Calculated properties

| Formula | Symmetry | Functional | Result |
|---|---|---|---|
| stannite CuZn2GaSe4 | I-42m | DFT-r2SCAN | unit cell volume 356.3 Å³; number of atoms in the cell 16 |
| PrB6 | Pm-3m | LAK | unit cell volume 71.82 Å³; number of formula units Z 1; volume per atom 10.26 Å³ |
| ErPO4 | I41/amd | vdW-DF2 | unit cell volume 297.4 Å³; number of formula units Z 4; volume per atom 12.39 Å³ |
| As1 S2 Se1 Tl3 | Cm | DFT-PBE | unit cell volume (14 atoms) 422.7 Å³; volume per atom 30.19 Å³ |
| Ge1 N2 O1 Si1 | P21 | DFT-PBE | unit cell volume (10 atoms) 131.8 Å³ |
| M'-YTaO4 | P2/c | DFT-PBE | unit cell volume 151.2 Å³; number of formula units Z 2 |
| Na2 P1 Se4 Tl1 | I-42m | DFT-r2SCAN | unit cell volume (16 atoms) 452.7 Å³ |
| t-HfO2 | - | DFT-PBEsol | unit cell volume (6 atoms) 65.00 Å³ |
| XA-type Fe2CoSi | - | revTPSS | unit cell volume 170.1 Å³; number of atoms in the cell 16; volume per atom 10.63 Å³ |
| CsHg3Cl6 | I4/mmm | r²SCAN+rVV10 | unit cell volume (40 atoms) 1147 Å³ |
| γ-InSe | R3m | PET-MAD-S 1.6+D3(BJ) (machine-learned potential) | unit cell volume (hexagonal axes, 12 atoms) 351.2 Å³ |
| C2 Ta1 V1 | P63/mmc | DFT-r2SCAN | unit cell volume 80.08 Å³; number of formula units Z 2; volume per atom 10.01 Å³ |
| Cd1 S4 Zn3 | P-43m | Stillinger-Weber (force field) | unit cell volume 168.6 Å³; number of formula units Z 1 |
| Au1 Cu12 Pt3 | P4/mmm | DFT-r2SCAN | unit cell volume 201.9 Å³; number of formula units Z 1; volume per atom 12.62 Å³ |
| Mg2 Se2 Te3 Zn3 | R3m | MACE-MPA-0+D3(BJ) (machine-learned potential) | unit cell volume (hexagonal axes, 30 atoms) 833.6 Å³ |
| Ba1 Mn3 Se4 | P6522 | DFT-r2SCAN | unit cell volume (48 atoms) 1328 Å³ |
| LaMnNi4 | P6/mmm | DFT-PBE | unit cell volume (18 atoms) 268.9 Å³ |
| Lu1 N2 Y1 | P-3m1 | DFT-HSE06 | unit cell volume (12 atoms) 168.4 Å³ |
| Rb4PCl | P-6m2 | PET-MAD-S 1.6 (machine-learned potential) | unit cell volume 215.7 Å³; number of formula units Z 1 |
| AuPd2Sn2Sb | R-3m | r²SCAN+SOC | unit cell volume (hexagonal axes, 18 atoms) 392.0 Å³; volume per atom 21.78 Å³ |
| Co8 Ni1 Ru2 | C2/m | DFT-PBEsol | unit cell volume 239.4 Å³; number of atoms in the cell 22; volume per atom 10.88 Å³ |
| Pd3 Se4 | Fd-3m | r²SCAN+rVV10 | unit cell volume (Z = 8) 1157 Å³; volume per atom 20.66 Å³ |
| Co3 Lu1 | R-3m | DFT-r2SCAN | unit cell volume (hexagonal axes, Z = 9) 504.4 Å³ |
| MnRuO4 | I41md | r²SCAN+U | unit cell volume 239.3 Å³; number of atoms in the cell 24 |